r²SCAN run on CoNb3B7 in Cmcm finished: abs. cross section per particle volume (small sphere in water, 400–700 nm) = 15 μm²/μm³, abs. cross section per particle volume (small sphere in water, 700–1350 nm) = 3.8 μm²/μm³
r²SCAN run on Zn3Ag2Cu in C2/m finished: abs. cross section per particle volume (small sphere in water, 400–700 nm) = 16 μm²/μm³, abs. cross section per particle volume (small sphere in water, 700–1350 nm) = 2.3 μm²/μm³
r²SCAN+rVV10 run on Bi2MgCa in I4/mmm finished: abs. cross section per particle volume (small sphere in water, 400–700 nm) = 8.3 μm²/μm³, abs. cross section per particle volume (small sphere in water, 700–1350 nm) = 12 μm²/μm³
r²SCAN run on Al2ZnAg9 in P4/mmm finished: abs. cross section per particle volume (small sphere in water, 400–700 nm) = 25 μm²/μm³, abs. cross section per particle volume (small sphere in water, 700–1350 nm) = 1.5 μm²/μm³
r²SCAN run on SrPd2Si2 in P4/nmm finished: abs. cross section per particle volume (small sphere in water, 400–700 nm) = 39 μm²/μm³, abs. cross section per particle volume (small sphere in water, 700–1350 nm) = 4.1 μm²/μm³
r²SCAN run on PdPt2Cu in Imma finished: abs. cross section per particle volume (small sphere in water, 400–700 nm) = 15 μm²/μm³, abs. cross section per particle volume (small sphere in water, 700–1350 nm) = 2.5 μm²/μm³
r²SCAN run on RhMoTa4 in P4/mmm finished: abs. cross section per particle volume (small sphere in water, 400–700 nm) = 12 μm²/μm³, abs. cross section per particle volume (small sphere in water, 700–1350 nm) = 3.5 μm²/μm³
r²SCAN run on BaSrGa2Ge2 in P63/mmc finished: abs. cross section per particle volume (small sphere in water, 400–700 nm) = 11 μm²/μm³, abs. cross section per particle volume (small sphere in water, 700–1350 nm) = 8.0 μm²/μm³
r²SCAN run on Rh4Pt4Sb in I4/mmm finished: abs. cross section per particle volume (small sphere in water, 400–700 nm) = 11 μm²/μm³, abs. cross section per particle volume (small sphere in water, 700–1350 nm) = 3.1 μm²/μm³
r²SCAN run on AlMg2Ca3 in P4/mmm finished: abs. cross section per particle volume (small sphere in water, 400–700 nm) = 29 μm²/μm³, abs. cross section per particle volume (small sphere in water, 700–1350 nm) = 7.4 μm²/μm³
r²SCAN+rVV10 run on BiRhBa2N in P4/mmm finished: abs. cross section per particle volume (small sphere in water, 400–700 nm) = 21 μm²/μm³, abs. cross section per particle volume (small sphere in water, 700–1350 nm) = 5.1 μm²/μm³
r²SCAN run on Au3NiLa2Ge4 in P-4m2 finished: abs. cross section per particle volume (small sphere in water, 400–700 nm) = 18 μm²/μm³, abs. cross section per particle volume (small sphere in water, 700–1350 nm) = 6.4 μm²/μm³